Laboratory data

[experimental] YbCu5 (F-43m, C15b (AuBe5 type)): Sommerfeld coefficient = 550 mJ/(mol K²)
[experimental] TaC0.95: Sommerfeld coefficient = 2.9 mJ/(mol K²)